First-principles data

r2SCAN meta-GGA predicts that triclinic SrTi2H6 (P-1) has a largest site-resolved magnetic moment of 0.36 Bohr magnetons, a volume magnetization μ0M of 0.00 T, a magnitude of the spin polarisation P at the Fermi energy of 0.00 % and a min(E_non-FM) − EFM of -6 meV per magnetic atom.
r2SCAN+rVV10 shifted to the HSE06 gap gives Li3NdPm2Te6 (C2/m) a static index of refraction (electronic only) of 2.80, a high-frequency relative permittivity of 7.86, a RI at 589 nm of 3.28, an optical birefringence (λ → ∞) of 0.118, a birefringence Δn at 589 nm of 0.230 and a direct absorption onset at α = 1 μm⁻¹ of 2.56 eV.